Simulation summary

Crystal  Space group  Functional  Result
CaO3  Aea2  DFT (PBEsol)  volume of the conventional unit cell (Z = 4) 190.7 Å³
Hg3ZnSTe3  R3m  DFT (r2SCAN)  volume of the conventional unit cell (hexagonal axes) 746.7 Å³; number of atoms in the cell 24; volume per atom 31.11 Å³
LiSc3Pu3S8  R-3m  DFT (r2SCAN)  volume of the conventional unit cell (hexagonal axes, Z = 3) 939.2 Å³
Tl4CdI6  P4/mnc  r2SCAN+rVV10  volume of the conventional unit cell (22 atoms) 804.1 Å³
Ti2PtCuIn2  P-6m2  MACE-MPA-0 (machine-learned potential)  volume of the conventional unit cell (6 atoms) 102.9 Å³
Pr2C2Te  C2/c  hybrid DFT (HSE06)  volume of the conventional unit cell 457.4 Å³; number of atoms in the cell 20
ZnCdS2  P-4m2  Stillinger-Weber (force field)  volume of the conventional unit cell (4 atoms) 88.63 Å³
rock salt thorium mononitride  -  DFT (r2SCAN)  volume of the conventional unit cell 138.2 Å³; number of atoms in the cell 8